Simulation summary

calcite-type VBO3 in R-3c, No. 167, start: r²SCAN by spin-polarised G0W0@r2SCAN (with r2SCAN+U's spin-orbit coupling added) -> splitting of the conduction edge between the spins by G0W0 from r2SCAN with spin-orbit coupling 1.32 eV, margin from the conduction edge up to the lowest empty d level by G0W0 from r2SCAN with spin-orbit coupling 0.00 eV